1. NaBeN (space group P6_3/mmc, hexagonal): r2SCAN heat of formation -0.71 eV per atom
2. LaThVN4 (space group Cmcm, orthorhombic): r2SCAN volume per atom 13.5 Å^3/atom
3. monoclinic TaSb2(10-1)/orthorhombic Ba5Sb4(001) interface: r2SCAN+rVV10 (remark: this method failed a lab check: work of separation) work of separation 0.73 J/m2
4. SrZr(PO4)2 (space group P-1, triclinic), Sr(Zr) defect: r2SCAN with HSE06 band edges (remark: further charges may be stable) (-2/-1) level relative to the valence band maximum 2.24 eV, (-2/-1) level's depth below the conduction band minimum 3.85 eV
5. eulytite-type Bi4Ge3O12(100)/tetragonal SnO(001) interface: r2SCAN+rVV10 shortest interfacial contact distance 2.09 Å
6. scheelite strontium tungstate (space group I4_1/a, tetragonal), electron carriers: r2SCAN + SOC Seebeck coefficient (1e+18 cm⁻³ doping, 600 K) -780 μV K⁻¹, Seebeck coefficient (1e+19 cm⁻³ doping, 600 K) -582 μV K⁻¹, Seebeck coefficient (1e+20 cm⁻³ doping, 600 K) -385 μV K⁻¹, Seebeck coefficient (1e+21 cm⁻³ doping, 600 K) -198 μV K⁻¹
7. Ni4In3Sn2Sb (space group P3m1, trigonal): PET-OMat-S (machine-learned potential) G_VRH 28.57 GPa, polycrystalline Young's modulus (Hill) 77.11 GPa, elastic stiffness constant C11 114.1 GPa, elastic stiffness constant C12 75.82 GPa, elastic stiffness constant C13 69.32 GPa, elastic stiffness constant C33 112.2 GPa
8. zinc-blende CdTe (space group F-43m), P on Te's site: r2SCAN+rVV10 with HSE06 band edges (-1/0) level relative to the valence band maximum 0.07 eV, (-1/0) level's depth below the conduction band minimum 1.50 eV [observed: CdTe (F-43m): defect level above the valence band 0.32 eV (for P, deep hole trap P1 specific to P doping, not the shallow acceptor; emission activation energy, p-type, DLTS)]
9. Cu2SnTe3 (space group Imm2, orthorhombic): PET-OMat-S (machine-learned potential) frequency of the lowest Γ-point optical mode (negative values denote imaginary frequencies) 42.51 cm^-1
10. NaLaBr4 (space group P2/c, monoclinic): r2SCAN+rVV10 heat of formation -2.06 eV per atom
11. CaIr3Ge7 (space group R-3c, rhombohedral): r2SCAN nearest-neighbour bond length d(Ir–Ge) 2.51 Å, nearest-neighbour bond length d(Ca–Ir) 3.19 Å
12. MnCo2Ga4 (space group P4/mmm, tetragonal): r2SCAN bulk modulus 110 GPa
13. Mg3HgO4 (space group Cmmm, orthorhombic): r2SCAN volume per atom 10.7 Å^3/atom
14. Sc3ZnO (space group Pm-3m, cubic): r2SCAN Drude plasma frequency 3.0 eV, RMS Fermi speed 0.37 ×10⁶ m/s, ħω_ln 27 meV, λ-weighted rms phonon frequency √⟨ω²⟩ 32 meV, EPC constant λ × second moment of the phonon energy ⟨ω²⟩ 210 meV², median phonon energy weighted by α²F(ω)/ω 27 meV
15. Ga3AlP4 (space group I-42m): r2SCAN + SOC undoped electrical conductivity over relaxation time along the a axis at 900 K 0.00014 ×10¹⁸ per Ω m s, intrinsic electrical conductivity in the c direction divided by the relaxation time at 900 K 0.00014 ×10¹⁸ per Ω m s
16. m-zirconium dioxide, Na(i) defect: r2SCAN with HSE06 band edges (remark: further charges may be stable) spectral width of the emission at T = 300 K (h⁺ capture, initial q = 0) 0.58 eV
17. CuCdSnO4 (space group Imma, orthorhombic): r2SCAN+U Sn 5p PDOS per atom integrated over occupied states 0.9, normalized first moment of the occupied Sn 5p projected density of states about the VBM -3.98 eV, O 2p PDOS per atom integrated over occupied states 5.1, normalized first moment of the occupied O 2p projected density of states about the VBM -2.68 eV
18. IrCoNi2Al4 (space group I4mm, tetragonal), V(Ni)⁰ defect (14-fold site), supercell of 32 atoms: PBEsol density of electronic states g(E) within roughly 0.4 eV on either side of the Fermi level 0.512 states/eV per atom, DOS spin polarization near EF -0.40 %, total spin magnetic moment of the cell 0.208 Bohr magnetons, largest atomic spin magnetic moment 0.128 Bohr magnetons
19. BaPd2As (space group I4_1/amd, tetragonal): r2SCAN+rVV10 reflectivity (450 nm) 38 %, reflectivity (550 nm) 39 %, reflectivity (633 nm) 39 %, reflectivity (650 nm) 38 %
20. Ni3GaAs3 (space group P3m1, trigonal): r2SCAN+rVV10 heat of formation -0.22 eV per atom
21. titanium disulfide (space group R-3m, rhombohedral), V(Ti)⁰ defect, Ti-rich regime: r2SCAN+rVV10 ΔM_tot 0.0 Bohr magnetons
22. Co2Mn3Ti(PO4)6 (space group P1, triclinic): r2SCAN+U elastic constant C24 -0.8 GPa, elastic constant C25 15.3 GPa, elastic constant C26 -1.4 GPa, elastic constant C34 -1.1 GPa, elastic constant C35 11.4 GPa, elastic constant C36 -1.8 GPa
23. cadmium metastannate(010) surface (space group P2_1/m, monoclinic), 9.8 Å slab: PBEsol surface electron affinity χ 5.29 eV
24. Co4P4TeSe3 (space group Pc, monoclinic): PBEsol computed VBM–CBM gap 0.43 eV